Computed values

When ULa3Rb4Te8 in R-3m, No. 166 is calculated with r²SCAN+rVV10, the electron effective mass m* is 0.65 m_0.

We ran MACE-MPA-0 (machine-learned potential) on Ir3Co4Ni in P4mm and found that its min. optical phonon freq. at Γ (imag. as negative) is 60.99 cm^-1.

We ran r²SCAN+rVV10 on La2GeTe in R3m and found that its energy above the convex hull is 70 meV/atom, its cohesion energy is 5.18 eV atom⁻¹, its density ρ is 6.04 g/cm³ and its formation enthalpy with spin-orbit coupling is -1.423 eV atom⁻¹.

When SnVNb6 in Pm-3, No. 200 is calculated with r2SCAN, the ⟨q_Bader⟩(Nb) is 0.15 e, the ⟨q_Bader⟩(V) is 0.20 e and the ⟨q_Bader⟩(Sn) is -1.09 e.

We ran r2SCAN on InAlN2 in R-3m (+2.4% biaxial strain in the (0001) plane) and found that its strain energy E_s is 18.63 meV/atom and its mean in-plane stress (negative in compression) is 11.72 GPa.

We ran PBEsol on ZnPdLa2(100) surface in P21/m, No. 11 (11.1 Å film) and found that its vacuum work function is 2.66 eV.

When neutral antisite yttrium on the zinc sublattice (Y_{Zn}) in ZnY4N3 in P63/mmc, No. 194 (48-atom cell) is calculated with PBEsol, the DOS near E_F (about ±0.4 eV) is 0.450 states/eV per atom.

When Ga4Ti8N in P63/mmc, No. 194 is calculated with r2SCAN, the density ρ is 5.48 g/cm³, the decomposition energy ΔE_d (compound minus competing phases) is 232 meV/atom, the cohesion energy is 4.66 eV atom⁻¹ and the Fermi-level density of states is 0.69 per eV per atom.

We ran r2SCAN on the 119Sn Mössbauer spectrum of Ta6CoSn2 in P-62m and found that its Sn IS vs. CaSnO3 or SnO2 is 1.51 mm/s, its ΔE_Q(Sn) is -0.76 mm/s, its zz component of the Sn electric-field-gradient tensor in its principal axis system is 9.11 ×10²¹ V/m² and its asymmetry parameter of the electric field gradient at Sn is 0.00.

We ran r2SCAN on Ru2CaGeSi in I4mm, No. 107 and found that its Ru 4d orbital occupancy per atom is 7.7, its normalized first moment of the occupied Ru 4d projected density of states about E_F is -2.24 eV, its Ge 4s orbital occupancy per atom is 1.4, its normalized first moment of the occupied Ge 4s projected density of states about E_F is -9.16 eV, its Ge 4p orbital occupancy per atom is 2.9 and its normalized first moment of the occupied Ge 4p projected density of states about E_F is -3.35 eV.

We ran r²SCAN+U on Ca5Cr3O13 in P1 and found that its ⟨q_Bader⟩(Ca) is 1.62 e, its ⟨q_Bader⟩(Cr) is 2.11 e and its ⟨q_Bader⟩(O) is -1.11 e.

We ran r²SCAN+rVV10 with HSE06 band edges on Ba on Rb's site in Cs2RbGe2Br7 in C2/m (in equilibrium with the phases into which the crystal would decompose) and found that its ΔH_f (E_F = E_VBM + E_g/2) is 1.39 eV.